Computed values

[DFT-r2SCAN] intermetallic AuBe2 (space group Fd-3m), wavelength: 633, thickness: 10: b* value = 3, CIE 1976 a,b chroma = 6, solar absorptance of a flat surface = 41 %, daylight transmittance at a film thickness of 10 nm = 38 %, spectral width of the hyperbolic region = 0.00 eV, polarization-dependent reflectance difference (633 nm) = 0 points
[DFT-PBEsol] Ca2Y6SbSe7 (space group Fm-3m), wavelength: 555, thickness: 200: b* value = -11, CIE 1976 a,b chroma = 11, solar absorptance of a flat surface = 53 %, daylight transmittance at a film thickness of 200 nm = 2 %, spectral width of the hyperbolic region = 0.00 eV, polarization-dependent reflectance difference (555 nm) = 0 points
[DFT-r2SCAN] intermetallic Y2Mn3Fe (space group R-3m), wavelength: 633, thickness: 10: b* value = 2, CIE 1976 a,b chroma = 2, solar absorptance of a flat surface = 44 %, daylight transmittance at a film thickness of 10 nm = 28 %